DFT results

Formula  Space group  Theory  Result
CuCoTeO$_6$  Pc  r2SCAN+U  field gradient Vzz (Cu) -0.62 ×10²¹ V/m²; field gradient's asymmetry (Cu) 0.73; quadrupole coupling size (Cu) 3.31 MHz; highest NQR line (Cu) 1.80 MHz; field gradient Vzz (Co) -1.98 ×10²¹ V/m²; field gradient's asymmetry (Co) 0.21
Sr$_2$Au$_4$Ge$_3$Sb  P$\bar{4}$m2  r2SCAN  field gradient Vzz (Sr) 1.58 ×10²¹ V/m²; field gradient's asymmetry (Sr) 0.27; quadrupole coupling size (Sr) 11.6 MHz; highest NQR line (Sr) 1.93 MHz; field gradient Vzz (Sb) -10.6 ×10²¹ V/m²; field gradient's asymmetry (Sb) 0.00
HfAl$_8$  I4/mmm  r2SCAN  field gradient Vzz (Hf) 0.32 ×10²¹ V/m²; field gradient's asymmetry (Hf) 0.00; quadrupole coupling size (Hf) 26.0 MHz; highest NQR line (Hf) 5.56 MHz
Sc$_4$SiPSe$_2$  P2/m  r2SCAN  field gradient Vzz (Si) 0.32 ×10²¹ V/m²; field gradient's asymmetry (Si) 0.58; field gradient Vzz (P) 0.11 ×10²¹ V/m²; field gradient's asymmetry (P) 0.08
HgZnTe$_2$  R3m  r2SCAN+rVV10  field gradient Vzz (Zn) -0.40 ×10²¹ V/m²; field gradient's asymmetry (Zn) 0.00; quadrupole coupling size (Zn) 1.18 MHz; highest NQR line (Zn) 0.353 MHz
Cu$_2$CdGeSe$_2$S$_2$  Fmm2  r2SCAN  field gradient Vzz (Ge) 0.73 ×10²¹ V/m²; field gradient's asymmetry (Ge) 0.49; quadrupole coupling size (Ge) 3.45 MHz; highest NQR line (Ge) 0.564 MHz; field gradient Vzz (Se) 28.3 ×10²¹ V/m²; field gradient's asymmetry (Se) 0.40
SrPaF$_6$  Fm$\bar{3}$m  r2SCAN  field gradient Vzz (Sr) 0.00 ×10²¹ V/m²; field gradient Vzz (Pa) 0.00 ×10²¹ V/m²; field gradient Vzz (F) 2.61 ×10²¹ V/m²; field gradient's asymmetry (F) 0.00
TeSe  I4/mmm  r2SCAN+rVV10  field gradient Vzz (Te) 3.80 ×10²¹ V/m²; field gradient's asymmetry (Te) 0.00; field gradient Vzz (Se) -35.9 ×10²¹ V/m²; field gradient's asymmetry (Se) 0.00
IrCuGe$_4$  I4/mcm  r2SCAN  field gradient Vzz (Cu) -5.82 ×10²¹ V/m²; field gradient's asymmetry (Cu) 0.00; quadrupole coupling size (Cu) 31.0 MHz; highest NQR line (Cu) 15.5 MHz; field gradient Vzz (Ge) 3.71 ×10²¹ V/m²
C20H11F2NO2  P-1  r2SCAN+rVV10  field gradient Vzz (N) -9.26 ×10²¹ V/m²; field gradient's asymmetry (N) 0.23; quadrupole coupling size (N) 4.57 MHz; highest NQR line (N) 3.69 MHz
FePd$_8$Al$_2$  C2/m  r2SCAN  field gradient Vzz (Fe) -4.85 ×10²¹ V/m²; field gradient's asymmetry (Fe) 0.43; field gradient Vzz (Al) -1.05 ×10²¹ V/m²; field gradient's asymmetry (Al) 0.71; quadrupole coupling size (Al) 3.74 MHz; highest NQR line (Al) 1.04 MHz
ScZr2Zn5  I4/mmm  r2SCAN  field gradient Vzz (Sc) -1.09 ×10²¹ V/m²; field gradient's asymmetry (Sc) 0.00; quadrupole coupling size (Sc) 5.79 MHz; highest NQR line (Sc) 1.24 MHz; field gradient Vzz (Zr) 2.73 ×10²¹ V/m²; field gradient's asymmetry (Zr) 0.00
Na3Tl3PuI8  R-3m  r2SCAN+U  field gradient Vzz (Na) 0.055 ×10²¹ V/m²; field gradient's asymmetry (Na) 0.77; quadrupole coupling size (Na) 0.140 MHz; highest NQR line (Na) 0.076 MHz; field gradient Vzz (Tl) -2.95 ×10²¹ V/m²; field gradient's asymmetry (Tl) 0.02
TbVO$_2$(SeO$_3$)$_2$  P2$_1$/m  r2SCAN  field gradient Vzz (V) -7.63 ×10²¹ V/m²; field gradient's asymmetry (V) 0.27; quadrupole coupling size (V) 9.60 MHz; highest NQR line (V) 2.04 MHz
CaYPt$_2$Ga$_4$  Amm2  r2SCAN  field gradient Vzz (Ca) -2.45 ×10²¹ V/m²; field gradient's asymmetry (Ca) 0.98; quadrupole coupling size (Ca) 2.42 MHz; highest NQR line (Ca) 0.465 MHz; field gradient Vzz (Y) 7.06 ×10²¹ V/m²; field gradient's asymmetry (Y) 0.95
CoSn2V3(PO4)6  P1  r2SCAN+U  field gradient Vzz (Co) 9.44 ×10²¹ V/m²; field gradient's asymmetry (Co) 0.18; quadrupole coupling size (Co) 95.8 MHz; highest NQR line (Co) 20.5 MHz
K$_2$Sn(NH$_2$)$_6$  R$\bar{3}$  r2SCAN  field gradient Vzz (K) -1.73 ×10²¹ V/m²; field gradient's asymmetry (K) 0.00; quadrupole coupling size (K) 2.53 MHz; highest NQR line (K) 1.26 MHz; field gradient Vzz (Sn) 1.47 ×10²¹ V/m²; field gradient's asymmetry (Sn) 0.00
La$_2$VPt$_3$Ge$_4$  P$\bar{4}$m2  r2SCAN  field gradient Vzz (La) 3.59 ×10²¹ V/m²; field gradient's asymmetry (La) 0.21; quadrupole coupling size (La) 17.9 MHz; highest NQR line (La) 3.81 MHz
La$_3$Pd$_3$Cu  C2/m  r2SCAN  field gradient Vzz (Cu) 6.51 ×10²¹ V/m²; field gradient's asymmetry (Cu) 0.35; quadrupole coupling size (Cu) 34.6 MHz; highest NQR line (Cu) 17.7 MHz
C$_9$H$_{11}$ClCuN$_6$  Pmn2$_1$  r2SCAN+rVV10  field gradient Vzz (Cu) -9.55 ×10²¹ V/m²; field gradient's asymmetry (Cu) 0.00; quadrupole coupling size (Cu) 50.8 MHz; highest NQR line (Cu) 25.4 MHz; field gradient Vzz (Cl) 1.88 ×10²¹ V/m²; field gradient's asymmetry (Cl) 0.77
FeNbSe$_3$  P2$_1$/m  r2SCAN+rVV10  field gradient Vzz (Fe) -7.75 ×10²¹ V/m²; field gradient's asymmetry (Fe) 0.21; field gradient Vzz (Nb) -2.49 ×10²¹ V/m²; field gradient's asymmetry (Nb) 0.33; quadrupole coupling size (Nb) 19.3 MHz; highest NQR line (Nb) 3.19 MHz
SrLa$_2$Fe$_6$Si$_6$  I4/mmm  r2SCAN  field gradient Vzz (Sr) -4.09 ×10²¹ V/m²; field gradient's asymmetry (Sr) 0.13; quadrupole coupling size (Sr) 30.2 MHz; highest NQR line (Sr) 5.03 MHz; field gradient Vzz (La) -6.82 ×10²¹ V/m²; field gradient's asymmetry (La) 0.03
RbTlZn$_2$Cl$_6$  C2/c  r2SCAN+rVV10  field gradient Vzz (Zn) -5.26 ×10²¹ V/m²; field gradient's asymmetry (Zn) 0.40; quadrupole coupling size (Zn) 15.5 MHz; highest NQR line (Zn) 4.52 MHz
TiMoGe$_4$  Cmmm  r2SCAN  field gradient Vzz (Ti) -0.58 ×10²¹ V/m²; field gradient's asymmetry (Ti) 0.11; quadrupole coupling size (Ti) 3.49 MHz; highest NQR line (Ti) 0.747 MHz; field gradient Vzz (Mo) 1.47 ×10²¹ V/m²; field gradient's asymmetry (Mo) 0.46